DFT results

Task: estimate the r2SCAN+rVV10 result for monoclinic hafnium trisulfide (001) deposited on cubic germanium(111).
Answer: work of separation 0.808 J/m², shortest distance across 2.30 Å and interface dipole 0.853 eV

Task: estimate the r2SCAN+rVV10 result for P42/mnm RuO2(100) on Pm-3n Nb3Te(110).
Answer: work of separation 6.23 J/m², shortest distance across 1.99 Å and contact potential 2.22 eV

Task: estimate the r2SCAN+rVV10 result for hexagonal rhenium(0001) deposited on rhombohedral RbLaO2(0001) (remark: this method failed a lab check: work of separation).
Answer: work of separation 0.454 J/m²

Q: What does r2SCAN+rVV10 give for body-centered cubic lithium(110) deposited on hexagonal molybdenum mononitride (10-10), coincidence cell 2?
A: The work of separation is 2.18 J/m², the shortest distance across is 1.92 Å and the contact potential is -1.25 eV.

Task: estimate the r2SCAN+rVV10 result for cubic silicon(100) deposited on cubic calcium oxide (100).
Answer: work of separation 0.843 J/m², shortest distance across 1.69 Å and interface dipole 2.66 eV

Task: estimate the r2SCAN+rVV10 result for orthorhombic perovskite barium titanate (100) deposited on cubic magnesium phosphide (100).
Answer: work of separation 0.91 J/m², shortest distance across 2.02 Å and interface dipole 0.34 eV

Q: What does r2SCAN+rVV10 give for cubic TiW(100) [bcc (100)] deposited on cubic titanium carbide (100)?
A: The work of separation is 4.89 J/m², the shortest distance across is 2.02 Å and the contact potential is -0.523 eV.

Task: estimate the r2SCAN+rVV10 result for P-4m2 AlInAs2(100) [zincblende (110)] on Fd-3m ZnAl2S4(110).
Answer: work of separation 0.656 J/m², shortest distance across 2.33 Å and interface dipole -0.0246 eV

Task: estimate the r2SCAN+rVV10 result for the Ta-terminated ditantalum nitride (0001) (ε-Fe2N type)–barium(110) interface.
Answer: work of separation 2.08 J/m², work of adhesion (at most twice the metal's surface energy) 0.798 J/m², contact angle 0 degrees and spacing 2.89 Å

Q: What does r2SCAN+rVV10 give for cubic rubidium iodide (100) deposited on wolframite-type zinc tungstate (110)?
A: The work of separation is 0.406 J/m², the shortest distance across is 2.64 Å and the interface dipole is -2.08 eV.

Task: estimate the r2SCAN+rVV10 result for Fm-3m Ir(100) on P21/c Co2Al9(001).
Answer: work of separation 6.69 J/m², shortest distance across 2.51 Å and contact potential 1.59 eV

Task: estimate the r2SCAN+rVV10 result for Fm-3m VN(100) on Fm-3m Rh2P(100).
Answer: work of separation 2.94 J/m², shortest distance across 2.09 Å and contact potential -0.86 eV